{"formula": "AgBiMo2O8", "sg": "I-4", "case": "holes", "xc": "HSE06 with spin–orbit coupling", "remark": "The holes are so heavy that they may hop rather than move in bands, which the calculation assumes", "highest power factor over relaxation time (300 K) [×10¹⁰ W/(m K² s)]": 8.8, "highest power factor over relaxation time (600 K) [×10¹⁰ W/(m K² s)]": 12, "highest power factor over relaxation time (900 K) [×10¹⁰ W/(m K² s)]": 13}
{"formula": "ReCsF₈", "sg": "P4/nmm", "case": "conduction-band electrons", "xc": "HSE06 with spin–orbit coupling", "remark": "The electrons are so heavy that they may hop rather than move in bands, which the calculation assumes", "highest power factor over relaxation time (300 K) [×10¹⁰ W/(m K² s)]": 7.0, "highest power factor over relaxation time (600 K) [×10¹⁰ W/(m K² s)]": 5.2, "highest power factor over relaxation time (900 K) [×10¹⁰ W/(m K² s)]": 3.8}
{"formula": "MgLa₂BaO₅", "sg": "Immm", "case": "hole-type charge carriers", "xc": "r2SCAN with spin–orbit coupling", "highest power factor over relaxation time (300 K) [×10¹⁰ W/(m K² s)]": 16, "highest power factor over relaxation time (600 K) [×10¹⁰ W/(m K² s)]": 25, "highest power factor over relaxation time (900 K) [×10¹⁰ W/(m K² s)]": 27}
{"formula": "ordered MgTe₀.₇₅Se₀.₂₅", "sg": "P4̄m2", "case": "hole-type charge carriers", "xc": "r2SCAN with spin–orbit coupling", "highest power factor over relaxation time (300 K) [×10¹⁰ W/(m K² s)]": 7.2, "highest power factor over relaxation time (600 K) [×10¹⁰ W/(m K² s)]": 22, "highest power factor over relaxation time (900 K) [×10¹⁰ W/(m K² s)]": 39}
{"formula": "Ge₇Si₂₅", "sg": "P1", "case": "hole-type charge carriers", "xc": "HSE06 with spin–orbit coupling", "highest power factor over relaxation time (300 K) [×10¹⁰ W/(m K² s)]": 8.7, "highest power factor over relaxation time (600 K) [×10¹⁰ W/(m K² s)]": 29, "highest power factor over relaxation time (900 K) [×10¹⁰ W/(m K² s)]": 53}
{"formula": "cubic BaF₂", "case": "conduction-band electrons", "xc": "r2SCAN with spin–orbit coupling", "highest power factor over relaxation time (with a coefficient of at least 100 microvolt per K, 300 K) [×10¹⁰ W/(m K² s)]": 3.0}
{"formula": "calcite CaCO3", "sg": "R-3c", "case": "electrons", "xc": "r2SCAN with spin–orbit coupling", "highest power factor over relaxation time (300 K) [×10¹⁰ W/(m K² s)]": 25, "highest power factor over relaxation time (600 K) [×10¹⁰ W/(m K² s)]": 46, "highest power factor over relaxation time (900 K) [×10¹⁰ W/(m K² s)]": 53}
{"formula": "AlBiTeO₆", "sg": "P3̄1c", "case": "hole-type charge carriers", "xc": "r2SCAN with spin–orbit coupling", "highest power factor over relaxation time (600 K) [×10¹⁰ W/(m K² s)]": 35, "highest power factor over relaxation time (900 K) [×10¹⁰ W/(m K² s)]": 53}
{"formula": "Au2TeS", "sg": "Cm", "case": "holes", "xc": "r2SCAN with spin–orbit coupling", "remark": "The undoped crystal's own electrons and holes change the coefficient by 10 μV/K or more up to 10²⁰ per cm³ at 300 K, up to 10²¹ at 600 K and up to 10²¹ at 900 K, and the second set's often at heavier doping and lower temperature too. Those values, of which some even have their sign reversed, hang on the overlap, and on giving electrons and holes the same relaxation time. r2SCAN can close a real gap. HSE06 gives these bands no gap", "highest power factor over relaxation time (300 K) [×10¹⁰ W/(m K² s)]": 5.8, "highest power factor over relaxation time (600 K) [×10¹⁰ W/(m K² s)]": 16, "highest power factor over relaxation time (900 K) [×10¹⁰ W/(m K² s)]": 23}
{"formula": "delafossite ScAgO₂", "sg": "R3̄m", "case": "conduction-band electrons", "xc": "HSE06 with spin–orbit coupling", "highest power factor over relaxation time (with a coefficient of at least 100 microvolt per K, 600 K) [×10¹⁰ W/(m K² s)]": 13}
{"formula": "LiBH₄", "sg": "Pnma", "case": "hole-type charge carriers", "xc": "HSE06 with spin–orbit coupling", "highest power factor over relaxation time (300 K) [×10¹⁰ W/(m K² s)]": 21, "highest power factor over relaxation time (600 K) [×10¹⁰ W/(m K² s)]": 44, "highest power factor over relaxation time (900 K) [×10¹⁰ W/(m K² s)]": 54}
{"formula": "ordered Mg₀.₅Zn₀.₅Te", "sg": "P4̄m2", "case": "conduction-band electrons", "xc": "r2SCAN with spin–orbit coupling", "highest power factor over relaxation time (with a coefficient of at least 100 microvolt per K, 300 K) [×10¹⁰ W/(m K² s)]": 1.7, "highest power factor over relaxation time (with a coefficient of at least 100 microvolt per K, 600 K) [×10¹⁰ W/(m K² s)]": 14, "highest power factor over relaxation time (with a coefficient of at least 100 microvolt per K, 900 K) [×10¹⁰ W/(m K² s)]": 34}
{"formula": "Li₂B₁₀H₁₀", "sg": "P6₄22", "case": "hole-type charge carriers", "xc": "r2SCAN with spin–orbit coupling", "remark": "The holes are so heavy that they may hop rather than move in bands, which the calculation assumes", "highest power factor over relaxation time (600 K) [×10¹⁰ W/(m K² s)]": 4.7, "highest power factor over relaxation time (900 K) [×10¹⁰ W/(m K² s)]": 5.3}
{"formula": "GaCuCl₄", "sg": "P4̄2c", "case": "hole-type charge carriers", "xc": "HSE06 with spin–orbit coupling", "remark": "The holes are so heavy that they may hop rather than move in bands, which the calculation assumes", "highest power factor over relaxation time (300 K) [×10¹⁰ W/(m K² s)]": 5.3, "highest power factor over relaxation time (600 K) [×10¹⁰ W/(m K² s)]": 6.7, "highest power factor over relaxation time (900 K) [×10¹⁰ W/(m K² s)]": 6.3}
{"formula": "Lu₄Ba₃O₉", "sg": "R32", "case": "conduction-band electrons", "xc": "HSE06 with spin–orbit coupling", "highest power factor over relaxation time (with a coefficient of at least 100 microvolt per K, 300 K) [×10¹⁰ W/(m K² s)]": 9.9}
{"formula": "VBa₂N₃", "sg": "Cmce", "case": "hole-type charge carriers", "xc": "r2SCAN with spin–orbit coupling", "highest power factor over relaxation time (300 K) [×10¹⁰ W/(m K² s)]": 6.6, "highest power factor over relaxation time (600 K) [×10¹⁰ W/(m K² s)]": 16, "highest power factor over relaxation time (900 K) [×10¹⁰ W/(m K² s)]": 21}
{"formula": "MoSeS", "sg": "P6̄m2", "case": "conduction-band electrons", "xc": "HSE06 with spin–orbit coupling", "highest power factor over relaxation time (300 K) [×10¹⁰ W/(m K² s)]": 8.8, "highest power factor over relaxation time (600 K) [×10¹⁰ W/(m K² s)]": 16, "highest power factor over relaxation time (900 K) [×10¹⁰ W/(m K² s)]": 23}
{"formula": "InRh₂Nb₂Sb", "sg": "I4̄2d", "case": "hole-type charge carriers", "xc": "r2SCAN with spin–orbit coupling", "remark": "The undoped crystal's own electrons and holes change the coefficient by 10 μV/K or more up to 10¹⁸ per cm³ at 600 K and up to 10¹⁹ at 900 K, and the second set's often at heavier doping and lower temperature too. Those values hang on the gap, and on giving electrons and holes the same relaxation time. HSE06 gives these bands a gap of 0.82 eV", "highest power factor over relaxation time (300 K) [×10¹⁰ W/(m K² s)]": 5.8, "highest power factor over relaxation time (600 K) [×10¹⁰ W/(m K² s)]": 18, "highest power factor over relaxation time (900 K) [×10¹⁰ W/(m K² s)]": 30}
{"formula": "Cu2ZnGeTe2S2", "sg": "C2", "case": "electrons", "xc": "r2SCAN with spin–orbit coupling", "remark": "The undoped crystal's own electrons and holes change the coefficient by 10 μV/K or more up to 10¹⁸ per cm³ at 600 K and up to 10¹⁹ at 900 K, and the second set's often at heavier doping and lower temperature too. Those values hang on the gap, and on giving electrons and holes the same relaxation time. r2SCAN usually makes a gap too narrow. HSE06 gives these bands a gap of 0.93 eV", "highest power factor over relaxation time (300 K) [×10¹⁰ W/(m K² s)]": 5.3, "highest power factor over relaxation time (600 K) [×10¹⁰ W/(m K² s)]": 15, "highest power factor over relaxation time (900 K) [×10¹⁰ W/(m K² s)]": 25}
{"formula": "ordered Mg₀.₂₅Zn₀.₇₅O", "sg": "Pmn2₁", "case": "hole-type charge carriers", "xc": "HSE06 with spin–orbit coupling", "highest power factor over relaxation time (300 K) [×10¹⁰ W/(m K² s)]": 17, "highest power factor over relaxation time (600 K) [×10¹⁰ W/(m K² s)]": 40, "highest power factor over relaxation time (900 K) [×10¹⁰ W/(m K² s)]": 55}
{"formula": "gamma-Zn₃P₂O₈", "sg": "P2₁/c", "case": "hole-type charge carriers", "xc": "r2SCAN with spin–orbit coupling", "highest power factor over relaxation time (300 K) [×10¹⁰ W/(m K² s)]": 8.0, "highest power factor over relaxation time (600 K) [×10¹⁰ W/(m K² s)]": 12, "highest power factor over relaxation time (900 K) [×10¹⁰ W/(m K² s)]": 13}
{"formula": "ordered CuAlTe₀.₅Se₁.₅", "sg": "C2", "case": "hole-type charge carriers", "xc": "HSE06 with spin–orbit coupling", "highest power factor over relaxation time (with a coefficient of at least 100 microvolt per K, 300 K) [×10¹⁰ W/(m K² s)]": 8.5}
{"formula": "InNaO₂", "sg": "R3̄m", "case": "conduction-band electrons", "xc": "r2SCAN with spin–orbit coupling", "highest power factor over relaxation time (300 K) [×10¹⁰ W/(m K² s)]": 2.3, "highest power factor over relaxation time (600 K) [×10¹⁰ W/(m K² s)]": 6.3, "highest power factor over relaxation time (900 K) [×10¹⁰ W/(m K² s)]": 11}
{"formula": "TiBa₂O₄", "sg": "P2₁/c", "case": "conduction-band electrons", "xc": "r2SCAN with spin–orbit coupling", "highest power factor over relaxation time (with a coefficient of at least 100 microvolt per K, 300 K) [×10¹⁰ W/(m K² s)]": 7.4}
{"formula": "stannite SnHgCu₂Te₄", "case": "hole-type charge carriers", "xc": "HSE06 with spin–orbit coupling", "highest power factor over relaxation time (300 K) [×10¹⁰ W/(m K² s)]": 4.9, "highest power factor over relaxation time (600 K) [×10¹⁰ W/(m K² s)]": 15, "highest power factor over relaxation time (900 K) [×10¹⁰ W/(m K² s)]": 31}
{"formula": "Al4TiO8", "sg": "C2/m", "case": "electrons", "xc": "HSE06 with spin–orbit coupling", "highest power factor over relaxation time (300 K) [×10¹⁰ W/(m K² s)]": 17, "highest power factor over relaxation time (600 K) [×10¹⁰ W/(m K² s)]": 23, "highest power factor over relaxation time (900 K) [×10¹⁰ W/(m K² s)]": 27}
{"formula": "AuYbSb", "sg": "P6₃mc", "case": "conduction-band electrons", "xc": "r2SCAN with spin–orbit coupling", "remark": "The undoped crystal's own electrons and holes change the coefficient by 10 μV/K or more up to 10²¹ per cm³ at 300 K, up to 10²¹ at 600 K and up to 10²¹ at 900 K, and the second set's often at heavier doping and lower temperature too. Those values hang on the overlap, and on giving electrons and holes the same relaxation time. r2SCAN can close a real gap", "highest power factor over relaxation time (with a coefficient of at least 100 microvolt per K, 600 K) [×10¹⁰ W/(m K² s)]": 57}
{"formula": "rocksalt PrP", "case": "hole-type charge carriers", "xc": "DFT-HSE06", "highest power factor over relaxation time (300 K) [×10¹⁰ W/(m K² s)]": 3.6, "highest power factor over relaxation time (600 K) [×10¹⁰ W/(m K² s)]": 15, "highest power factor over relaxation time (900 K) [×10¹⁰ W/(m K² s)]": 33}
{"formula": "La₂Si₄CN₆", "sg": "Pnma", "case": "hole-type charge carriers", "xc": "r2SCAN with spin–orbit coupling", "highest power factor over relaxation time (300 K) [×10¹⁰ W/(m K² s)]": 4.5, "highest power factor over relaxation time (600 K) [×10¹⁰ W/(m K² s)]": 7.8, "highest power factor over relaxation time (900 K) [×10¹⁰ W/(m K² s)]": 10}
{"formula": "Al₂CuAgSe₄", "sg": "I4̄2m", "case": "hole-type charge carriers", "xc": "r2SCAN with spin–orbit coupling", "remark": "The undoped crystal's own electrons and holes change the coefficient by 10 μV/K or more up to 10¹⁸ per cm³ at 900 K, and the second set's often at heavier doping and lower temperature too. Those values hang on the gap, and on giving electrons and holes the same relaxation time. r2SCAN usually makes a gap too narrow. HSE06 gives these bands a gap of 1.68 eV", "highest power factor over relaxation time (with a coefficient of at least 100 microvolt per K, 300 K) [×10¹⁰ W/(m K² s)]": 10}
{"formula": "GaCa₂GeP", "sg": "P2₁/m", "case": "conduction-band electrons", "xc": "HSE06 with spin–orbit coupling", "highest power factor over relaxation time (300 K) [×10¹⁰ W/(m K² s)]": 17, "highest power factor over relaxation time (600 K) [×10¹⁰ W/(m K² s)]": 38, "highest power factor over relaxation time (900 K) [×10¹⁰ W/(m K² s)]": 51}
{"formula": "La₂BaO₄", "sg": "Fd3̄m", "case": "conduction-band electrons", "xc": "HSE06 with spin–orbit coupling", "highest power factor over relaxation time (300 K) [×10¹⁰ W/(m K² s)]": 5.8, "highest power factor over relaxation time (600 K) [×10¹⁰ W/(m K² s)]": 20, "highest power factor over relaxation time (900 K) [×10¹⁰ W/(m K² s)]": 40}